First-principles data

We ran r2SCAN on Sc4Ni6SnGe3 (Pm, no. 6) and found that its unit cell volume is 213.8 Å³ and its number of formula units Z is 1. We ran r2SCAN on RbCuAlF6 (P312, no. 149) and found that its unit cell volume is 139.0 Å³ and its number of atoms in the cell is 9. We ran PBE on MgLa2BiO6 (R-3, no. 148) and found that its unit cell volume (hexagonal axes, Z = 3) is 450.0 Å³. When CuHgInTe2S (P1, no. 1) is calculated with r2SCAN, the unit cell volume is 344.4 Å³ and the number of atoms in the cell is 12. When LiY2NbO6 (P2_1/c, no. 14) is calculated with r2SCAN, the unit cell volume is 236.6 Å³ and the number of atoms in the cell is 20. We ran PBEsol on Hf2MnIn (P4/mmm) and found that its unit cell volume is 72.61 Å³, its number of atoms in the cell is 4 and its volume per atom is 18.15 Å³. When InAlN2 (Pna2_1, no. 33) is calculated with HSE06, the unit cell volume is 202.2 Å³ and the number of formula units Z is 4. When GaP3N6 (P2_1/c, no. 14) is calculated with r2SCAN+rVV10, the unit cell volume is 424.0 Å³, the number of formula units Z is 4 and the volume per atom is 10.60 Å³. When beryllium (P6_3/mmc, no. 194) is calculated with PBE, the unit cell volume (2 atoms) is 16.04 Å³. We ran PBE on GaSb (P63/mmc) and found that its unit cell volume is 99.09 Å³, its number of atoms in the cell is 4 and its volume per atom is 24.77 Å³. When BaFBr (Pnma, no. 62) is calculated with PET-OMAD-S (machine-learned potential), the unit cell volume (Z = 4) is 368.4 Å³. When SnGeSeTe (Cm) is calculated with PBEsol, the unit cell volume is 418.7 Å³ and the number of atoms in the cell is 16. When lanthanum oxyhydroxide (Pca2_1, no. 29) is calculated with HSE06, the unit cell volume (16 atoms) is 207.0 Å³ and the volume per atom is 12.94 Å³. When AgZn2GaO4 (I-42m, no. 121) is calculated with PBEsol, the unit cell volume is 200.3 Å³ and the number of atoms in the cell is 16. We ran r2SCAN+SOC on LaRh2Pd4 (I4/mmm, no. 139) and found that its unit cell volume is 238.7 Å³ and its number of formula units Z is 2. When Hg5S3Se2 (I-4m2, no. 119) is calculated with PET-OMat-S (machine-learned potential), the unit cell volume is 569.5 Å³ and the number of formula units Z is 2. We ran PET-MAD-S 1.6 (machine-learned potential) on Nb3Ti3Ge2Si (P-62m, no. 189) and found that its unit cell volume is 146.3 Å³ and its number of formula units Z is 1. We ran PBE+D3 on (H3O)Cl5 (Cm, no. 8) and found that its unit cell volume is 364.7 Å³ and its number of atoms in the cell is 18. When Hg2SSe (Cm, no. 8) is calculated with PBE, the unit cell volume is 693.8 Å³, the number of formula units Z is 6 and the volume per atom is 28.91 Å³. We ran rSCAN on BaCaIn2Al2Te8 (P422) and found that its unit cell volume (14 atoms) is 504.3 Å³. When Ti3Pb (P63/mmc) is calculated with PBEsol, the unit cell volume is 143.1 Å³ and the number of atoms in the cell is 8. We ran HSE12+SOC on CdHg3Se2STe (Cm, no. 8) and found that its unit cell volume is 470.4 Å³ and its number of formula units Z is 2. We ran PBEsol on TaNiP (P-6m2, no. 187) and found that its unit cell volume is 39.17 Å³ and its number of atoms in the cell is 3. We ran MACE-MPA-0 (machine-learned potential) on Nb2Os (P-3m1, no. 164) and found that its unit cell volume (6 atoms) is 100.4 Å³.